Simulation summary

Y3AlN4 (R3m), keeping the In3AlN4 lattice / DFT (PBEsol) (remark: without LO-TO splitting) / ω_max(Γ) 837 cm⁻¹
BaPt2In (R-3m) / r2SCAN meta-GGA / electric field gradient Vzz at Ba -14.4 ×10²¹ V/m² / barium electric field gradient (EFG) asymmetry parameter 0.00 / abs(CQ) for Ba 82.2 MHz / Ba NQR frequency ν_NQR (highest line) 41.1 MHz / electric field gradient Vzz at In 22.4 ×10²¹ V/m² / indium electric field gradient (EFG) asymmetry parameter 0.00